DFT results

Ag2BeSnS4 in #121
functional: r2SCAN+rVV10
cell volume: 333.4 Å³
number of atoms in the cell: 16

Cs2MnCl6 in #225
functional: DFT-PBEsol
cell volume: 1034 Å³
number of formula units Z: 4

MgCdS2 in #141
functional: DFT-r2SCAN
cell volume: 305.2 Å³
number of atoms in the cell: 16

GaB3As3Sb in Cm
functional: PET-OMat-S (machine-learned potential)
cell volume (16 atoms): 276.7 Å³

HfTi2Au in #123
functional: DFT-PBEsol
cell volume: 70.94 Å³
number of atoms in the cell: 4

SnPtSe4 in P2/m
functional: DFT-PBEsol
cell volume: 142.5 Å³
number of atoms in the cell: 6
volume per atom: 23.75 Å³

C10H8Cl2AgI2N2 in #2
functional: HSE06+D3(BJ)
cell volume (Z = 1): 338.0 Å³
volume per atom: 13.52 Å³

CaAg2Zn9 in #166
functional: DFT-r2SCAN
cell volume (hexagonal axes, Z = 3): 570.2 Å³

wurtzite indium(III) arsenide
functional: DFT-PBEsol
cell volume (4 atoms): 112.8 Å³
volume per atom: 28.21 Å³

Ti3PtAuC2 in #10
functional: revTPSS
cell volume (Z = 2): 179.3 Å³
volume per atom: 12.81 Å³

Sr3CaI8 in #166
functional: r2SCAN+rVV10
cell volume (hexagonal axes): 1592 Å³
number of formula units Z: 3

Mn5O8 in #12
functional: DFT-r2SCAN
cell volume: 268.3 Å³
number of atoms in the cell: 26